{"compound": "In2S3", "space_group": "R-3c", "system": "Mn on In's site", "method": "r2SCAN with HSE06 band edges", "zero phonon line (hole capture at charge 0) [eV]": 0.86}
{"compound": "Ba3Mn2ZrO9", "space_group": "P63/mmc", "method": "r2SCAN+U", "elastic constant (C11) [GPa]": 261, "elastic constant (C12) [GPa]": 83.1, "elastic constant (C13) [GPa]": 79.9, "elastic constant (C33) [GPa]": 294, "elastic constant (C44) [GPa]": 75.7}
{"compound": "ScCo2B4", "space_group": "Immm", "method": "DFT-r2SCAN", "largest spin moment within a sphere [μB]": 0.85}
{"compound": "CeClO4P", "space_group": "C2/m", "method": "r2SCAN shifted to the HSE06 gap", "refractive index at long wavelengths": 2.14, "electronic permittivity": 4.56, "refractive index at 589 nm": 2.45, "birefringence at long wavelengths": 0.311, "birefringence at 589 nm": 0.538, "onset of direct absorption at 1 per μm [eV]": 2.37}
{"compound": "Mn2Ni15Y2", "space_group": "R-3m", "method": "DFT-r2SCAN", "resistivity times mean free path along worst axis [×10⁻¹⁶ Ω m²]": 19.3, "spin polarisation of current [%]": 59}
{"compound": "Co7Ni2", "space_group": "P-31m", "method": "phonons alone in PBEsol, with the spins held in order, at 300 K", "phonon-limited mean free path of electrons at 300 K [nm]": 68.2, "phonon-limited resistivity at 300 K [μΩ cm]": 2.14}
{"compound": "BaGd2Se3", "space_group": "C2/m", "system": "biaxially strained by +1.6% in the (100) plane", "method": "MACE-MPA-0 (machine-learned potential)", "energy relative to the unstrained cell [meV/atom]": 4.164, "mean in-plane stress, positive in tension [GPa]": 1.457}
{"compound": "AgAl6NiTi4", "space_group": "Imm2", "system": "neutral Ni on the Al site (site 4 of 6), 24-site supercell", "method": "DFT-r2SCAN", "density of states within about 0.4 eV of the Fermi level [states/eV per atom]": 0.699}